Within DFT (r2SCAN), the Cr_In defect in a-InGaZnO (atomic ratio In:Ga:Zn:O = 14.3:14.3:14.3:57.1) (averaged over sites, E_F = E_VBM, chemical potentials from bcc Cr and tetragonal In) (remark: the same calculation in HSE06 failed its lab check; a learned potential made the glass) is found to have a formation energy E^f[X^q] at q = +3 of -2.36 eV, a formation energy E^f[X^q] at q = +2 of -2.56 eV, a formation energy E^f[X^q] at q = +1 of -2.22 eV and a formation energy E^f[X^q] at q = 0 of -0.95 eV. Within DFT (r2SCAN), C incorporated on the Si site in O62.5Al25Si12.5 glass (mean over sites, Fermi level at the valence band's top, against graphite and Si) (remark: the same calculation in HSE06 failed its lab check; a learned potential made the glass) is found to have a formation energy E^f[X^q] at q = +1 of 5.83 eV, a formation energy E^f[X^q] at q = 0 of 5.74 eV, a formation energy E^f[X^q] at q = -1 of 10.10 eV and a formation energy E^f[X^q] at q = -2 of 12.62 eV. Ti incorporated on the Ga site in O60Ga40 glass (mean over sites, Fermi level at the valence band's top, against ω-Ti and α-Ga) was studied in DFT (r2SCAN) (remark: the same calculation in HSE06 failed its lab check; a learned potential made the glass), where its formation energy E^f[X^q] at q = +1 equals -5.36 eV. Within DFT (r2SCAN), the H interstitial in O63.64La18.18Si18.18 glass (mean over sites, Fermi level at the valence band's top, against H2 molecules) (remark: the same calculation in HSE06 failed its lab check; a learned potential made the glass) is found to have a formation energy E^f[X^q] at q = +1 of -2.41 eV, a formation energy E^f[X^q] at q = 0 of 1.80 eV and a formation energy E^f[X^q] at q = -1 of 3.46 eV. Mo incorporated on the Si site in O66.67Si33.33 glass (mean over sites, Fermi level at the valence band's top, against bcc Mo and Si) was studied in DFT (r2SCAN) (remark: the same calculation in HSE06 failed its lab check; a learned potential made the glass), where its formation energy E^f[X^q] at q = +2 equals 1.60 eV, its formation energy E^f[X^q] at q = +1 equals 2.34 eV, its formation energy E^f[X^q] at q = 0 equals 4.95 eV and its formation energy E^f[X^q] at q = -1 equals 9.92 eV. Ti incorporated on the Zr site in O63.64Zr18.18Al18.18 glass (mean over sites, Fermi level at the valence band's top, against ω-Ti and ω-Zr) was studied in DFT (r2SCAN) (remark: the same calculation in HSE06 failed its lab check; a learned potential made the glass), where its formation energy E^f[X^q] at q = +1 equals 1.30 eV, its formation energy E^f[X^q] at q = 0 equals 1.39 eV, its formation energy E^f[X^q] at q = -1 equals 4.50 eV and its formation energy E^f[X^q] at q = -2 equals 8.58 eV. Within hybrid DFT (HSE06), Cl on O's site in amorphous ZrSiO4 (mean over sites, Fermi level at the valence band's top, against Cl2 molecules and O2 molecules) (remark: this method failed its lab check; a learned potential made the glass) is found to have a formation energy E^f[X^q] at q = +1 of -0.33 eV and a formation energy E^f[X^q] at q = 0 of 4.50 eV. O vacancy in amorphous ZrO2 (mean over sites, Fermi level at the valence band's top, against O2 molecules) was studied in DFT (r2SCAN) (remark: the same calculation in HSE06 failed its lab check; a learned potential made the glass), where its formation energy E^f[X^q] at q = +2 equals -1.02 eV, its formation energy E^f[X^q] at q = +1 equals 2.37 eV, its formation energy E^f[X^q] at q = -1 equals 9.70 eV and its formation energy E^f[X^q] at q = -2 equals 13.67 eV. Pd incorporated on the Y site in O60Y40 glass (mean over sites, Fermi level at the valence band's top, against fcc Pd and hcp Y) was studied in DFT (r2SCAN) (remark: the same calculation in HSE06 failed its lab check; a learned potential made the glass), where its formation energy E^f[X^q] at q = +1 equals 7.60 eV, its formation energy E^f[X^q] at q = 0 equals 8.54 eV, its formation energy E^f[X^q] at q = -1 equals 9.64 eV, its formation energy E^f[X^q] at q = -2 equals 12.21 eV and its formation energy E^f[X^q] at q = -3 equals 14.71 eV. Interstitial N in amorphous MgAl2O4 (mean over sites, Fermi level at the valence band's top, against N2 molecules) was studied in hybrid DFT (HSE06) (remark: this method failed its lab check; a learned potential made the glass), where its formation energy E^f[X^q] at q = +1 equals 1.85 eV, its formation energy E^f[X^q] at q = 0 equals 4.08 eV, its formation energy E^f[X^q] at q = -1 equals 6.56 eV, its formation energy E^f[X^q] at q = -2 equals 9.94 eV and its formation energy E^f[X^q] at q = -3 equals 13.06 eV. Within hybrid DFT (HSE06), the H interstitial in Al42.86O42.86N14.29 glass (mean over sites, Fermi level at the valence band's top, against H2 molecules) (remark: this method failed its lab check in oxides; a learned potential made the glass; the carrier often lies away from the defect) is found to have a formation energy E^f[X^q] at q = 0 of 2.01 eV. Within DFT (r2SCAN), the C interstitial in O60Zn20Sn20 glass (mean over sites, Fermi level at the valence band's top, against graphite) (remark: the same calculation in HSE06 failed its lab check; a learned potential made the glass; only 2 of 6 sites gave a value) is found to have a formation energy E^f[X^q] at q = +3 of -1.67 eV and a formation energy E^f[X^q] at q = +1 of 0.76 eV. The Cu interstitial in O66.67Hf16.67Si16.67 glass (mean over sites, Fermi level at the valence band's top, against fcc Cu) was studied in DFT (r2SCAN) (remark: the same calculation in HSE06 failed its lab check; a learned potential made the glass), where its formation energy E^f[X^q] at q = +3 equals -1.55 eV, its formation energy E^f[X^q] at q = +2 equals -2.02 eV, its formation energy E^f[X^q] at q = +1 equals -1.31 eV, its formation energy E^f[X^q] at q = 0 equals 2.71 eV and its formation energy E^f[X^q] at q = -1 equals 5.83 eV. Within DFT (r2SCAN), Si incorporated on the Te site in O66.67Te33.33 glass (mean over sites, Fermi level at the valence band's top, against Si and trigonal Te) (remark: the same calculation in HSE06 failed its lab check; a learned potential made the glass) is found to have a formation energy E^f[X^q] at q = +1 of -5.52 eV, a formation energy E^f[X^q] at q = 0 of -5.28 eV, a formation energy E^f[X^q] at q = -1 of -2.88 eV and a formation energy E^f[X^q] at q = -2 of -1.23 eV.